Computed values

elemental iron (Fe) (#139) was studied in PET-OMat-S (machine-learned potential), where its cell volume equals 22.59 Å³ and its number of atoms in the cell equals 2.